{"formula": "trigonal ZrSc₃C₂Te₂", "sg": "P3m1, trigonal", "xc": "r²SCAN", "E above hull [meV per atom]": 82, "cohesive energy Ec [eV per atom]": 5.71, "total density of states (TDOS) at EF [per eV per atom]": 0.46, "unrenormalized Sommerfeld coefficient γ0 [mJ/(mol K²)]": 8.64, "crystallographic density Dx [g/cm^3]": 5.74, "formation energy E_f calculated with spin–orbit coupling (SOC) [eV per atom]": -1.016}
{"formula": "Rb3CeNp3S8", "sg": "R-3m", "xc": "r2SCAN+rVV10", "E above hull [meV per atom]": 14, "cohesive energy Ec [eV per atom]": 5.04, "total density of states (TDOS) at EF [per eV per atom]": 0.55, "unrenormalized Sommerfeld coefficient γ0 [mJ/(mol K²)]": 19.7, "crystallographic density Dx [g/cm^3]": 5.03, "formation energy E_f calculated with spin–orbit coupling (SOC) [eV per atom]": -1.935}
{"formula": "tetragonal CdTb₂Ge₂", "sg": "P4/mbm, tetragonal", "xc": "r²SCAN", "E above hull [meV per atom]": 0.0, "total density of states (TDOS) at EF [per eV per atom]": 0.29, "unrenormalized Sommerfeld coefficient γ0 [mJ/(mol K²)]": 3.45, "crystallographic density Dx [g/cm^3]": 8.53}
{"formula": "Ta5Rh", "sg": "Cmmm", "xc": "r²SCAN", "E above hull [meV per atom]": 32, "cohesive energy Ec [eV per atom]": 7.75, "total density of states (TDOS) at EF [per eV per atom]": 0.65, "unrenormalized Sommerfeld coefficient γ0 [mJ/(mol K²)]": 9.12, "crystallographic density Dx [g/cm^3]": 16.24, "formation energy E_f calculated with spin–orbit coupling (SOC) [eV per atom]": -0.219}